Simulation summary

Formula  Space group  Functional  Remark  Result
NaCl-type CdTe  -  GGA-PBEsol  doubtful  unit cell volume 214.4 Å³; number of formula units Z 4
cubic sodium cobalt indium hydride (Na₂CoInH₆)  Fm-3m, cubic  r²SCAN  -  unit cell volume 418.4 Å³; number of atoms in the cell 40; volume per atom 10.46 Å³